Calculated properties

SnC (P6_3mc) was studied in SevenNet-0 (machine-learned potential), where its cell volume V equals 131.4 Å³ and its number of formula units Z equals 4.
Within GGA-PBEsol, CaSe (P6_3/mmc) is found to have a volume of the conventional unit cell (Z = 2) of 102.6 Å³ and a volume per atom of 25.64 Å³.
Within r²SCAN, LiNbMoO6 (R3) is found to have a volume of the conventional unit cell (hexagonal axes, Z = 3) of 314.8 Å³ and a volume per atom of 11.66 Å³.
TiVSi (P4/nmm) was studied in N12, where its cell volume (Z = 2) equals 84.56 Å³.
Within r2SCAN+rVV10, K2TbDyTe4 (P2/m) is found to have a cell volume of 279.1 Å³ and a number of atoms in the cell of 8.
Within mBEEF, Ba2Zn2SiGe (P-6m2) is found to have a unit cell volume (6 atoms) of 164.5 Å³ and a volume per atom of 27.42 Å³.
Within r2SCAN+rVV10, MoPo2Te2 (P-6m2) is found to have a unit cell volume (Z = 1) of 148.2 Å³.
Within r²SCAN, Zr3PtNiAgAl3 (P-62m) is found to have a unit cell volume (18 atoms) of 314.4 Å³.
NbIrSi (F-43m) was studied in PET-OMat-S (machine-learned potential), where its cell volume V (Z = 4) equals 211.2 Å³ and its volume per atom equals 17.60 Å³.
Within PET-OMat-S (machine-learned potential), MnFe2CoNi (P4mm) is found to have a unit cell volume (10 atoms) of 112.2 Å³ and a volume per atom of 11.22 Å³.
CuAu-ordered CuAlSe2 (P-4m2) was studied in HSE, where its unit cell volume (Z = 1) equals 87.48 Å³ and its volume per atom equals 21.87 Å³.
AgCuO (Cmcm) was studied in GGA-PBE, where its unit cell volume equals 172.6 Å³ and its number of atoms in the cell equals 12.
Ti3Te2 (I4/mmm) was studied in r2SCAN+D4, where its unit cell volume equals 223.2 Å³ and its number of atoms in the cell equals 10.
Within PET-OMat-S (machine-learned potential), Sr3ZnFe2O6 (P4/mmm) is found to have a conventional cell volume of 171.8 Å³ and a number of atoms in the cell of 12.
Within r²SCAN, Y2CrC2 (Pnma) is found to have a unit cell volume (Z = 4) of 321.2 Å³.
MgHgSn2P4 (I-4) was studied in HSEsol, where its unit cell volume equals 392.4 Å³ and its number of formula units Z equals 2.